DFT results

When KYW2O8 [C2/c] is calculated with r2SCAN meta-GGA, the max. phonon frequency is 949 cm⁻¹, the highest longitudinal-optic mode frequency at the Brillouin zone centre is 945 cm⁻¹, the mean phonon frequency is 369 cm⁻¹, the equivalent Debye temperature for the first phonon frequency moment is 708 K, the width of the largest phonon bandgap is 70 cm⁻¹ and the E_ZPE is 68.7 meV/atom.
We ran HSE06+D3(BJ) on triclinic C22H12N2O2S [P-1] (remark: doubtful) and found that its harmonic average of the effective mass of holes over crystal directions is 6.198 m0.
We ran r2SCAN meta-GGA on thiospinel CuIr2S4 and found that its imaginary part of the interband dielectric function at 0.5 eV is 30, its imaginary part of the interband dielectric function at 0.75 eV is 12, its imaginary part of the interband dielectric function at 1 eV is 2.0, its imaginary part of the interband dielectric function at 1.25 eV is 1.9, its imaginary part of the interband dielectric function at 1.5 eV is 3.6 and its imaginary part of the interband dielectric function at 2 eV is 5.2.
We ran r2SCAN meta-GGA on α-yttrium pyrosilicate (010) [P-1] (top layer O (out of 3 O), then O, 2 O (out of 3 O) and Si, from the bulk band edges) and found that its surface ionization potential is 7.6 eV.
We ran r2SCAN meta-GGA on tetragonal Sc5O4N [I4/m] (spin-orbit: if heavy) and found that its logarithmic moment ω_log of the Eliashberg spectral function at the r2SCAN level, after any spin-orbit correction is 34.5 meV, its defect-free London length λL calculated with r2SCAN, including the spin-orbit correction if any is 40 nm, its intrinsic coherence length ξ0 (r²SCAN, SOC-corrected where applicable) is 90 nm, its relative spread of the superconducting gap over the Fermi surface (r2SCAN, with any SOC correction) is 42 %, its electron–phonon coupling constant times mean square phonon energy (r2SCAN, including any spin–orbit correction) is 894 meV² and its Bc(0 K) is 70 mT.
When the neutral Mo vacancy (Vac_{Mo}) in cubic ZrV4Mo [F-43m] (24-atom cell) is calculated with r2SCAN meta-GGA, the density of states N(E) averaged over approximately EF ± 0.4 eV is 1.245 states/eV per atom.
When electrons in the conduction band of chalcopyrite silver thiogallate is calculated with PBEsol on HSE06 bands, the carrier drift mobility in the a direction at 300 K is 490 cm²/Vs and the 300 K charge-carrier drift mobility parallel to the c-axis is 510 cm²/Vs.
When hexagonal TaPt3 [P63/mmc] is calculated with r2SCAN meta-GGA, the EFG Vzz (Ta) is -11.7 ×10²¹ V/m², the asymmetry parameter η of the Ta EFG tensor is 0.00, the abs(CQ) for Ta is 898 MHz and the highest nuclear quadrupole resonance frequency of tantalum is 193 MHz.
We ran PET-MAD-S 1.6 (machine-learned potential) on rhombohedral CaSiCl6 [R-3] and found that its frequency of the lowest Γ-point optical mode (negative values denote imaginary frequencies) is 101.6 cm⁻¹.
When rhombohedral PmCuPBr [R-3m] is calculated with r2SCAN+rVV10, the shortest Cu–P distance is 2.38 Å, the shortest Pm–P distance is 2.81 Å and the shortest Pm–Br distance is 3.00 Å.
We ran r2SCAN meta-GGA on CoNiPdPt [I-4m2] (remark: metallic, and in good metals electrons carry most of the heat) and found that its bulk/shear modulus ratio is 2.46, its longitudinal speed of sound is 4.91 km/s, its shear sound velocity is 2.52 km/s, its Debye velocity is 2.82 km/s, its T_Debye is 355 K and its minimum phonon thermal conductivity is 0.99 W m⁻¹ K⁻¹.
We ran r2SCAN+rVV10 on K8SrPo6 [I-42m] and found that its DOS at EF is 0.32 per eV per atom.
We ran r2SCAN meta-GGA on hexagonal KTaO2 [P63/mmc] and found that its G is 104 GPa and its Young's modulus is 258 GPa.
We ran HSE06 hybrid DFT on CdZn3O4 [R3m] (-0.8% biaxial strain in the (11-20) plane) and found that its frequency of the lowest Γ-point optical mode (negative values denote imaginary frequencies) is 45.42 cm⁻¹.
When Ca4BiPO [I4mm] is calculated with r2SCAN + SOC, the VB spin splitting is 0.00 meV and the energy separation of the spin-split conduction bands is 0.00 meV.
We ran r2SCAN meta-GGA on orthorhombic MnFeB2 [Pmc21] and found that its G is 176 GPa, its Young's modulus is 404 GPa, its ν is 0.15, its D_calc is 6.61 g cm⁻³, its bulk modulus of elasticity is 189 GPa and its AU is 0.14.
We ran MVS on monoclinic K2NbCl2Br4 [C2/m] and found that its computed E_gap is 0.0 eV.
When Ge2Te2S [Cmc21] is calculated with r2SCAN+rVV10, the mean Bader charge on germanium atoms is 0.62 e, the mean Bader charge on tellurium atoms is -0.20 e and the mean Bader charge on sulfur atoms is -0.83 e.
We ran r2SCAN + SOC on monoclinic Sr2IF3 [C2/m] and found that its VB spin splitting is 0.00 meV, its valence-band spin-splitting coefficient α is 0.00 eV Å, its energy separation of the spin-split conduction bands is 0.00 meV and its spin-splitting parameter α of the conduction band is 0.00 eV Å.
When gamma′-Co3Al is calculated with r2SCAN meta-GGA, the total magnetic moment per atom is 1.1 Bohr magnetons per atom.
We ran r2SCAN meta-GGA on orthorhombic YNiGa2 [Cmcm] and found that its unscreened Drude plasma frequency ħω_p is 4.03 eV, its minimum Drude plasma frequency over polarization directions is 3.18 eV, its lowest plasmon frequency is 14.33 eV, its negative of the ratio of the real to the imaginary part of the permittivity at 633 nm is 0.27, its percentage of solar radiation absorbed by an opaque slab is 44 % and its daylight transmittance of a 10 nm film is 28 %.
When Eu4OBr6 [P63mc] is calculated with r2SCAN+rVV10, the F_vib including zero-point energy at 50 K is 20 meV/atom, the F_vib including zero-point energy at 100 K is 13 meV/atom, the F_vib including zero-point energy at 200 K is -16 meV/atom, the F_vib including zero-point energy at 298 K is -56 meV/atom, the F_vib including zero-point energy at 600 K is -224 meV/atom and the F_vib including zero-point energy at 1000 K is -507 meV/atom.
When Sr2MgGe2O7 [P-421m] is calculated with r2SCAN meta-GGA, the Sr-projected mean phonon frequency is 124 cm⁻¹, the Mg-projected mean phonon frequency is 371 cm⁻¹, the Ge-projected mean phonon frequency is 298 cm⁻¹ and the O-projected mean phonon frequency is 441 cm⁻¹.
When hexagonal Co6ZnGaSn4 [P6/mmm] (on the lattice of Co6ZnGaGe4) is calculated with AM05, the total magnetic moment per atom is 0.1 Bohr magnetons per atom.
When rhombohedral La8NSe4S3 [R-3m] is calculated with r2SCAN+rVV10 (remark: metallic, and in good metals electrons carry most of the heat), the bulk/shear modulus ratio is 1.88, the longitudinal speed of sound is 4.78 km/s, the shear sound velocity is 2.67 km/s, the Debye velocity is 2.97 km/s, the T_Debye is 299 K and the minimum phonon thermal conductivity is 0.64 W m⁻¹ K⁻¹.
When Fm-3m Tl2PtCl6(111) on P63/mmc MoSe2(0001) is calculated with r2SCAN+rVV10 with HSE06 band edges, the valence band offset ΔEv (positive if lower in MoSe2) is -1.80 eV and the conduction band offset ΔEc (positive if lower in MoSe2) is -0.637 eV.
When monoclinic CuAu6Zn2 [C2/m] is calculated with r2SCAN meta-GGA, the unscreened Drude plasma frequency ħω_p is 7.69 eV, the minimum Drude plasma frequency over polarization directions is 7.02 eV, the negative of the ratio of the real to the imaginary part of the permittivity at 633 nm is 3.1, the percentage of solar radiation absorbed by an opaque slab is 20 %, the daylight transmittance of a 10 nm film is 48 % and the spectral extent of optical hyperbolicity is 0.00 eV.
We ran r2SCAN meta-GGA on FeN [P63mc] and found that its highest Γ-point phonon frequency without LO–TO splitting is 587 cm⁻¹.
We ran r2SCAN with HSE06 band edges on a substitutional Li impurity at the Zn site (Li_{Zn}) in tetragonal Sr2ZnN2 [I4/mmm] (in the growth that favours it most) and found that its defect formation energy E^f for a mid-gap Fermi level is 1.00 eV.
Experiment gives Al2O3(H2O) (boehmite, Cmcm) a formation enthalpy of -471 kcal/mol (298 K). When rhombohedral AlO2H [R-3m] is calculated with r2SCAN meta-GGA, the formation enthalpy is -2.5 eV/atom.
When the neutral As self-interstitial (As_{i}) in monoclinic InAl5As6 [C2] (48-atom cell, from the pure elements) is calculated with r2SCAN+D3(BJ) (remark: doubtful: it includes the strain energy of another functional's geometry), the E_f is 3.1 eV.
When rhombohedral In4SnS8 (stannum indium sulfide) [R3m] is calculated with HSE06 + SOC, the undoped electrical conductivity over relaxation time along the a axis at 900 K is 0.0088 ×10¹⁸ per Ω m s and the c-axis electrical conductivity per relaxation time σ/τ of the undoped material at 900 K is 0.0067 ×10¹⁸ per Ω m s.